Ca9In3O2 (C2/m); r²SCAN; energy above hull: 22 meV/atom; cohesive energy: 3.48 eV/atom; states at Fermi level: 0.32 per eV per atom; unenhanced Sommerfeld coefficient: 10.6 mJ/(mol K²); density: 3.40 g/cm³
Sr2MnAlSe5 (Cmc21); r2SCAN+rVV10; energy above hull: 59 meV/atom; cohesive energy: 4.26 eV/atom; states at Fermi level: 0.38 per eV per atom; unenhanced Sommerfeld coefficient: 8.10 mJ/(mol K²); density: 4.82 g/cm³
PdZn8 (I4/mmm); r²SCAN; energy above hull: 45 meV/atom; cohesive energy: 1.91 eV/atom; states at Fermi level: 0.19 per eV per atom; unenhanced Sommerfeld coefficient: 4.14 mJ/(mol K²); density: 8.36 g/cm³
tetragonal Ta4GaGe (P4/mcc); r²SCAN; energy above hull: 37 meV/atom; cohesive energy: 6.75 eV/atom; states at Fermi level: 0.47 per eV per atom; unenhanced Sommerfeld coefficient: 6.60 mJ/(mol K²); density: 14.33 g/cm³; formation energy with spin-orbit coupling: -0.344 eV/atom
trigonal La2Rh3PdIn2 (P3m1); r²SCAN; energy above hull: 58 meV/atom; cohesive energy: 4.84 eV/atom; states at Fermi level: 0.55 per eV per atom; unenhanced Sommerfeld coefficient: 10.32 mJ/(mol K²); density: 9.00 g/cm³
Ba3Sr6Ca2 (C2/m); r²SCAN; energy above hull: 44 meV/atom; cohesive energy: 1.88 eV/atom; states at Fermi level: 0.60 per eV per atom; unenhanced Sommerfeld coefficient: 15.5 mJ/(mol K²); density: 2.71 g/cm³
NbCuGeSi (P4/nmm); r²SCAN; energy above hull: 42 meV/atom; cohesive energy: 5.07 eV/atom; states at Fermi level: 0.22 per eV per atom; unenhanced Sommerfeld coefficient: 2.12 mJ/(mol K²); density: 7.33 g/cm³
tetragonal Mg4Ag5In (P4/mmm); r²SCAN; energy above hull: 18 meV/atom; cohesive energy: 2.54 eV/atom; states at Fermi level: 0.27 per eV per atom; unenhanced Sommerfeld coefficient: 6.3 mJ/(mol K²); density: 6.77 g/cm³
trigonal LiPdCd (P3m1); r²SCAN; energy above hull: 6 meV/atom; cohesive energy: 2.67 eV/atom; states at Fermi level: 0.27 per eV per atom; unenhanced Sommerfeld coefficient: 1.89 mJ/(mol K²); density: 7.90 g/cm³
Mn2CrGeSe6 (R3); r²SCAN; energy above hull: 108 meV/atom; cohesive energy: 3.49 eV/atom; states at Fermi level: 0.26 per eV per atom; unenhanced Sommerfeld coefficient: 6.1 mJ/(mol K²); density: 5.54 g/cm³
tetragonal FePd9Te2 (P4/mmm); r²SCAN; energy above hull: 83 meV/atom; cohesive energy: 4.00 eV/atom; states at Fermi level: 0.78 per eV per atom; unenhanced Sommerfeld coefficient: 22.2 mJ/(mol K²); density: 11 g/cm³; formation energy with spin-orbit coupling: -0.150 eV/atom
orthorhombic Ni5Al2Si (Pbam); r²SCAN; energy above hull: 0.0 meV/atom; cohesive energy: 4.95 eV/atom; states at Fermi level: 0.60 per eV per atom; unenhanced Sommerfeld coefficient: 11.36 mJ/(mol K²); density: 7.03 g/cm³
YNiIr2B (P4/mmm); r²SCAN; energy above hull: 51 meV/atom; cohesive energy: 6.50 eV/atom; states at Fermi level: 0.15 per eV per atom; unenhanced Sommerfeld coefficient: 1.80 mJ/(mol K²); density: 12.73 g/cm³; formation energy with spin-orbit coupling: -0.631 eV/atom
cubic NaAc3S4 (Pm-3m); r2SCAN+rVV10; energy above hull: 0.0 meV/atom; cohesive energy: 5.35 eV/atom; states at Fermi level: 0.25 per eV per atom; unenhanced Sommerfeld coefficient: 4.64 mJ/(mol K²); density: 6.30 g/cm³; formation energy with spin-orbit coupling: -2.225 eV/atom
orthorhombic Ti5Sn2P2 (Cmce); r²SCAN; energy above hull: 55 meV/atom; cohesive energy: 4.91 eV/atom; states at Fermi level: 0.37 per eV per atom; unenhanced Sommerfeld coefficient: 7.83 mJ/(mol K²); density: 5.81 g/cm³; formation energy with spin-orbit coupling: -0.831 eV/atom
cubic RhIrP (F-43m); r²SCAN; energy above hull: 0.0 meV/atom; cohesive energy: 5.98 eV/atom; states at Fermi level: 0.27 per eV per atom; unenhanced Sommerfeld coefficient: 1.92 mJ/(mol K²); density: 12.84 g/cm³; formation energy with spin-orbit coupling: -0.647 eV/atom
orthorhombic LaCo2Ga (Pmma); r²SCAN; energy above hull: 55 meV/atom; cohesive energy: 4.35 eV/atom; states at Fermi level: 0.82 per eV per atom; unenhanced Sommerfeld coefficient: 7.76 mJ/(mol K²); density: 7.40 g/cm³
tetragonal RuPd8 (I4/mmm); r²SCAN; energy above hull: 36 meV/atom; cohesive energy: 4.31 eV/atom; states at Fermi level: 0.93 per eV per atom; unenhanced Sommerfeld coefficient: 19.71 mJ/(mol K²); density: 11.74 g/cm³
orthorhombic NiI2F2 (Cmmm); r2SCAN+U+rVV10; energy above hull: 492 meV/atom; states at Fermi level: 0.57 per eV per atom; unenhanced Sommerfeld coefficient: 6.75 mJ/(mol K²); density: 5.93 g/cm³; formation energy with spin-orbit coupling: -0.896 eV/atom
CaScSb (P4/nmm); r2SCAN+rVV10; energy above hull: 36 meV/atom; cohesive energy: 4.05 eV/atom; states at Fermi level: 0.24 per eV per atom; unenhanced Sommerfeld coefficient: 1.71 mJ/(mol K²); density: 4.24 g/cm³; formation energy with spin-orbit coupling: -0.970 eV/atom
orthorhombic TiPd5Cu2 (Pbam); r²SCAN; energy above hull: 39 meV/atom; cohesive energy: 4.48 eV/atom; states at Fermi level: 0.36 per eV per atom; unenhanced Sommerfeld coefficient: 6.80 mJ/(mol K²); density: 10.39 g/cm³
Ca2YRhO6 (P21/c); r²SCAN; energy above hull: 52 meV/atom; cohesive energy: 5.62 eV/atom; states at Fermi level: 0.38 per eV per atom; unenhanced Sommerfeld coefficient: 8.9 mJ/(mol K²); density: 4.82 g/cm³
monoclinic Sc2Hf3NbN6 (C2/m); r²SCAN; energy above hull: 36 meV/atom; cohesive energy: 7.12 eV/atom; states at Fermi level: 0.24 per eV per atom; unenhanced Sommerfeld coefficient: 6.8 mJ/(mol K²); density: 9.79 g/cm³; formation energy with spin-orbit coupling: -1.929 eV/atom
Y3Ag4Si4 (Immm); r²SCAN; energy above hull: 45 meV/atom; cohesive energy: 4.36 eV/atom; states at Fermi level: 0.37 per eV per atom; unenhanced Sommerfeld coefficient: 9.7 mJ/(mol K²); density: 6.17 g/cm³
Y4Rh9Ge5 (R-3m); r²SCAN; energy above hull: 13 meV/atom; cohesive energy: 5.62 eV/atom; states at Fermi level: 0.47 per eV per atom; unenhanced Sommerfeld coefficient: 20.0 mJ/(mol K²); density: 8.93 g/cm³
monoclinic Bi2RhS4 (C2/m); r²SCAN; energy above hull: 105 meV/atom; cohesive energy: 3.50 eV/atom; states at Fermi level: 0.18 per eV per atom; unenhanced Sommerfeld coefficient: 2.94 mJ/(mol K²); density: 6.82 g/cm³; formation energy with spin-orbit coupling: -0.317 eV/atom
Hf3CSb (Cmcm); r²SCAN; energy above hull: 0.0 meV/atom; cohesive energy: 6.64 eV/atom; states at Fermi level: 0.40 per eV per atom; unenhanced Sommerfeld coefficient: 4.70 mJ/(mol K²); density: 12.36 g/cm³; formation energy with spin-orbit coupling: -0.796 eV/atom
tetragonal Ta2Ru5B2P (P4/mbm); r²SCAN; energy above hull: 0.0 meV/atom; cohesive energy: 6.93 eV/atom; states at Fermi level: 0.23 per eV per atom; unenhanced Sommerfeld coefficient: 5.3 mJ/(mol K²); density: 12.35 g/cm³; formation energy with spin-orbit coupling: -0.616 eV/atom
ScTi5Ga3 (P63/mcm); r²SCAN; energy above hull: 46 meV/atom; cohesive energy: 4.43 eV/atom; states at Fermi level: 0.76 per eV per atom; unenhanced Sommerfeld coefficient: 16.02 mJ/(mol K²); density: 5.43 g/cm³
orthorhombic Pd3Au2Ge (Cmmm); r²SCAN; energy above hull: 80 meV/atom; cohesive energy: 4.07 eV/atom; states at Fermi level: 0.34 per eV per atom; unenhanced Sommerfeld coefficient: 4.86 mJ/(mol K²); density: 13.76 g/cm³; formation energy with spin-orbit coupling: -0.233 eV/atom
NiPdSe3 (P21/m); r²SCAN; energy above hull: 124 meV/atom; cohesive energy: 3.50 eV/atom; states at Fermi level: 0.41 per eV per atom; unenhanced Sommerfeld coefficient: 4.80 mJ/(mol K²); density: 6.47 g/cm³
rhombohedral BaMgPdAl (R3m); r²SCAN; energy above hull: 101 meV/atom; cohesive energy: 3.30 eV/atom; states at Fermi level: 0.68 per eV per atom; unenhanced Sommerfeld coefficient: 6.44 mJ/(mol K²); density: 4.48 g/cm³